{"compound": "CaMg₇Ge₄", "space_group": "P-43m, No. 215", "method": "PBEsol", "effective mass of electrons [m0]": 0.24}
{"compound": "TlCa₂Nb₃O₁₀", "space_group": "P2₁/c, No. 14", "method": "r2SCAN", "effective mass of electrons [m0]": 0.67}
{"compound": "cubic perovskite LaGaO₃", "method": "PBEsol+D3", "effective mass of electrons [m0]": 0.56}
{"compound": "ordered W₀.₄Mo₀.₆Se₀.₄S₁.₆", "space_group": "P3m1, No. 156", "method": "r²SCAN+D4", "effective mass of electrons [m0]": 0.67}
{"compound": "cassiterite (SnO₂)", "method": "PBEsol", "effective mass of electrons [m0]": 0.18, "experiment": "electron mass 0.3 m_e (density-of-states)"}
{"compound": "Sn₂GeZnO₄", "space_group": "Pm, No. 6", "system": "2D sheet, layer count 2", "method": "rVV10", "effective mass of electrons [m0]": 1.12}
{"compound": "Cs₂SnBr₂Cl₄", "space_group": "I4/mmm, No. 139", "method": "optB88-vdW", "effective mass of electrons [m0]": 0.44}
{"compound": "hexagonal La2O2S", "space_group": "P-3m1", "system": "+3% biaxial strain in the (0001) plane", "method": "PW91", "effective mass of electrons [m0]": 1.00}
{"compound": "zinc-blende InP", "space_group": "F-43m", "system": "at 6 GPa", "method": "rSCAN", "effective mass of electrons [m0]": 0.10, "experiment": "InP (F-43m) at ambient pressure: electron mass 0.08 m_e (300 K)"}
{"compound": "BAlPSb", "space_group": "P3m1", "method": "PBEsol", "effective mass of electrons [m0]": 0.26}
{"compound": "ordered Ga₀.₅Al₀.₅P", "space_group": "P-4m2, No. 115", "system": "under biaxial strain of +1.2% in the (110) plane", "method": "LDA", "effective mass of electrons [m0]": 0.35}
{"compound": "InScO3", "space_group": "C2/m", "method": "PBEsol", "effective mass of electrons [m0]": 0.41}